First-principles data

r2SCAN gives BaSnHf₂O₆ (barium tin hafnium oxide) in P4/mmm, tetragonal a volume of the conventional unit cell of 142.9 Å³, a number of atoms in the cell of 10 and a volume per atom of 14.29 Å³.
r2SCAN predicts that the Li-Lu-In compound LiLuIn in P6₃/mmc, hexagonal has a volume of the conventional unit cell (Z = 2) of 134.9 Å³ and a volume per atom of 22.48 Å³.
PBE predicts that nickel monogermanide in Pm3̄m, cubic has a volume of the conventional unit cell (2 atoms) of 26.30 Å³.
PET-OMat-S (machine-learned potential) gives ordered Cs₀.₅Li₀.₅ZnP in P3̄m1, trigonal a volume of the conventional unit cell (6 atoms) of 130.6 Å³.
r2SCAN gives the Al-In compound Al₂In in C2/m, monoclinic a volume of the conventional unit cell (Z = 2) of 118.1 Å³.
LDA gives MgAuZn2 in I4/mmm a volume of the conventional unit cell of 118.8 Å³, a number of atoms in the cell of 8 and a volume per atom of 14.85 Å³.
HISS predicts that Mo2Sn3Sb in Fmm2 has a volume of the conventional unit cell of 483.0 Å³, a number of formula units Z of 4 and a volume per atom of 20.12 Å³.
r2SCAN+rVV10 predicts that CrCl in C2/m has a volume of the conventional unit cell of 155.7 Å³ and a number of formula units Z of 4.
N12-SX gives Sn₄AsSbBr₂ in P2/m, monoclinic a volume of the conventional unit cell (Z = 1) of 243.0 Å³ and a volume per atom of 30.37 Å³.
PBEsol gives ordered SnS₀.₇₅Te₀.₂₅ in C2/c, monoclinic a volume of the conventional unit cell (32 atoms) of 813.4 Å³ and a volume per atom of 25.42 Å³.
PBEsol predicts that the Nb-V-Mo compound NbVMo₂ in Fm3̄m, cubic has a volume of the conventional unit cell (Z = 4) of 242.7 Å³.
HSE12s gives costibite cobalt sulfoantimonide a volume of the conventional unit cell (6 atoms) of 102.2 Å³.
r2SCAN+rVV10 predicts that the Rb-Hg-Bi compound RbHgBi in P6₃/mmc, hexagonal has a volume of the conventional unit cell (6 atoms) of 230.1 Å³ and a volume per atom of 38.35 Å³.
PBEsol gives W₃SeO₁₂ in Pmmm, orthorhombic a volume of the conventional unit cell (16 atoms) of 207.6 Å³ and a volume per atom of 12.98 Å³.
r2SCAN predicts that Nb6Ni8Sn9 in F-43m has a volume of the conventional unit cell of 1711 Å³, a number of atoms in the cell of 92 and a volume per atom of 18.60 Å³.
r2SCAN+rVV10 predicts that lead palladium oxide in Pccm, orthorhombic has a volume of the conventional unit cell (16 atoms) of 241.1 Å³.
MACE-MPA-0 (machine-learned potential) gives Ba₂SeH₂ in I4/mmm, tetragonal a volume of the conventional unit cell of 250.2 Å³ and a number of atoms in the cell of 10.
r2SCAN gives LuMn4C4 in I4/m a volume of the conventional unit cell of 189.7 Å³, a number of formula units Z of 2 and a volume per atom of 10.54 Å³.
r2SCAN+rVV10 gives olivine magnesium orthogermanate a volume of the conventional unit cell of 301.0 Å³, a number of formula units Z of 4 and a volume per atom of 10.75 Å³.
r2SCAN gives Ce₃FeC₃ (cerium iron carbide) in Cmcm, orthorhombic a volume of the conventional unit cell (Z = 4) of 458.9 Å³ and a volume per atom of 16.39 Å³.
r2SCAN+rVV10 predicts that the Sr-Ag compound SrAg₂ in Imma, orthorhombic has a volume of the conventional unit cell of 299.3 Å³, a number of atoms in the cell of 12 and a volume per atom of 24.94 Å³.
r2SCAN+rVV10 gives RbGe₂F₅ in Ima2, orthorhombic a volume of the conventional unit cell (32 atoms) of 613.8 Å³.
MACE-MPA-0 (machine-learned potential) predicts that LaZnSn₂Si (lanthanum zinc tin silicide) in I4mm, tetragonal has a volume of the conventional unit cell of 244.5 Å³ and a number of formula units Z of 2.
HSE06 predicts that Pb₃MgSe₂Te₂ in R3m, rhombohedral has a volume of the conventional unit cell (hexagonal axes, Z = 3) of 713.5 Å³.
PBE+D3 predicts that Cd₅PbSe₆ (cadmium lead selenide) in P3̄m1, trigonal has a volume of the conventional unit cell of 288.4 Å³ and a number of formula units Z of 1.
rev-vdW-DF2 gives TaMo₃S₂Te₆ in P6̄m2, hexagonal a volume of the conventional unit cell of 283.7 Å³, a number of atoms in the cell of 12 and a volume per atom of 23.64 Å³.
r2SCAN+rVV10 predicts that TlMgPS4 in C2/m has a volume of the conventional unit cell of 667.5 Å³ and a number of atoms in the cell of 28.
PBEsol gives the Ir-Rh compound Ir₃Rh₅ in P4/mmm, tetragonal a volume of the conventional unit cell (8 atoms) of 109.7 Å³.
r2SCAN+rVV10 predicts that AgAl₂Te₃Br in Cm, monoclinic has a volume of the conventional unit cell (14 atoms) of 448.3 Å³ and a volume per atom of 32.02 Å³.
PET-OMat-S (machine-learned potential) predicts that Pd₄Pt₂Ge₃ (palladium platinum germanide) in Amm2, orthorhombic has a volume of the conventional unit cell (18 atoms) of 282.0 Å³.
B3LYP gives alpha-calcium difluoride a volume of the conventional unit cell of 166.1 Å³ and a number of formula units Z of 4.
r2SCAN+D3(BJ) predicts that SrPtO₃ (strontium platinum oxide) in Cmcm, orthorhombic has a volume of the conventional unit cell (Z = 4) of 246.6 Å³ and a volume per atom of 12.33 Å³.